DFT results

DFT-r2SCAN predicts that Ba2Au5In3 [Ibam] has an In 5p orbital occupancy per atom of 2.5 and an occupied In 5p band centre relative to EF of -2.89 eV.
r2SCAN+U gives LiScVCl6 [P-31c] a Sc 3d orbital occupancy per atom of 1.5, a V 3d orbital occupancy per atom of 3.6, a mean energy of the filled vanadium 3d states measured from the valence band edge of -0.88 eV, a Cl 3p orbital occupancy per atom of 5.5 and a mean energy of the filled chlorine 3p states measured from the valence band edge of -3.59 eV.
DFT-r2SCAN predicts that Ba4Pt3O9 [P1] has a Ba 5p orbital occupancy per atom of 5.9, a mean energy of the filled barium 5p states measured from the valence band edge of -11.90 eV, a Pt 5d orbital occupancy per atom of 7.9, a mean energy of the filled platinum 5d states measured from the valence band edge of -3.42 eV, an O 2p orbital occupancy per atom of 5.0 and a mean energy of the filled oxygen 2p states measured from the valence band edge of -3.39 eV.
DFT-r2SCAN gives VWMoCr [F-43m] a V 3d orbital occupancy per atom of 3.8, an occupied V 3d band centre relative to EF of -1.67 eV, a W 5d orbital occupancy per atom of 4.9, an occupied W 5d band centre relative to EF of -2.59 eV, a Mo 4d orbital occupancy per atom of 5.4 and an occupied Mo 4d band centre relative to EF of -2.48 eV.
DFT-r2SCAN predicts that Mg6RhPd5 [Cmmm] has a Rh 4d orbital occupancy per atom of 8.9, an occupied Rh 4d band centre relative to EF of -2.15 eV, a Pd 4d orbital occupancy per atom of 9.6 and an occupied Pd 4d band centre relative to EF of -3.35 eV.
DFT-r2SCAN gives CsBa2ReO6 [R-3] a Cs 5p orbital occupancy per atom of 5.9, a mean energy of the filled cesium 5p states measured from the valence band edge of -7.20 eV, a Ba 5p orbital occupancy per atom of 5.9, a mean energy of the filled barium 5p states measured from the valence band edge of -10.96 eV, a Re 5d orbital occupancy per atom of 3.8 and a mean energy of the filled rhenium 5d states measured from the valence band edge of -4.50 eV.
DFT-r2SCAN gives NaTl3Nb4O9(PO4)2 [Ama2] a P 3p orbital occupancy per atom of 1.0, a mean energy of the filled phosphorus 3p states measured from the valence band edge of -5.03 eV, an O 2p orbital occupancy per atom of 4.9 and a mean energy of the filled oxygen 2p states measured from the valence band edge of -2.46 eV.
DFT-r2SCAN gives SrGa2Si2O8 feldspar an O 2p orbital occupancy per atom of 5.1 and a mean energy of the filled oxygen 2p states measured from the valence band edge of -2.15 eV.